{"formula": "Al6As5N", "sg": "P31m", "xc": "DFT-PBEsol", "unit cell volume [Å³]": 240.9, "number of atoms in the cell": 12}
{"formula": "Sc4TaP4N", "sg": "Immm", "xc": "MACE-MPA-0 (machine-learned potential)", "unit cell volume [Å³]": 329.6, "number of atoms in the cell": 20}
{"formula": "Li2Mg2Hf3N6", "sg": "C2/m", "xc": "DFT-r2SCAN", "unit cell volume [Å³]": 297.4, "number of formula units Z": 2, "volume per atom [Å³]": 11.44}
{"formula": "rock-salt InTe", "xc": "PET-OMAD-S (machine-learned potential)", "unit cell volume (Z = 4) [Å³]": 232.3, "volume per atom [Å³]": 29.03}
{"formula": "BaHfGe2Cl", "sg": "Cc", "xc": "DFT-PBE", "unit cell volume [Å³]": 550.9, "number of atoms in the cell": 20}
{"formula": "SiGe", "sg": "I-4m2", "xc": "DFT-PBEsol", "unit cell volume [Å³]": 257.5, "number of formula units Z": 6}
{"formula": "Ca2BaAs2", "sg": "P-3m1", "xc": "PET-OMat-S (machine-learned potential)", "unit cell volume [Å³]": 167.5, "number of atoms in the cell": 5}
{"formula": "TiTa4Nb5", "sg": "P4/mmm", "xc": "PET-OMat-S (machine-learned potential)", "unit cell volume [Å³]": 181.5, "number of formula units Z": 1}
{"formula": "Mn2Al", "sg": "I4/mmm", "xc": "DFT-r2SCAN", "unit cell volume (6 atoms) [Å³]": 81.06}
{"formula": "BaSbO2Cl", "sg": "Cmcm", "xc": "r2SCAN+rVV10", "unit cell volume [Å³]": 411.2, "number of atoms in the cell": 20}
{"formula": "Y5Co22Al3", "sg": "Cmmm", "xc": "DFT-r2SCAN", "unit cell volume (60 atoms) [Å³]": 850.8}
{"formula": "SrCaCo4Ge4", "sg": "Cmmm", "xc": "HSEsol", "unit cell volume (20 atoms) [Å³]": 319.5}
{"formula": "AgYSTe", "sg": "Pmm2", "xc": "PET-OMat-S+D3(BJ) (machine-learned potential)", "unit cell volume (Z = 1) [Å³]": 98.22}
{"formula": "AgZnSbO4", "sg": "I-4", "xc": "DFT-PBEsol", "unit cell volume (14 atoms) [Å³]": 226.0}
{"formula": "monoclinic BaBiO3", "sg": "C2/m", "xc": "DFT (LDA)", "unit cell volume (Z = 4) [Å³]": 324.7}
{"formula": "La4SiGeS2", "sg": "I-4m2", "xc": "DFT-PBEsol", "unit cell volume (16 atoms) [Å³]": 429.8, "volume per atom [Å³]": 26.86}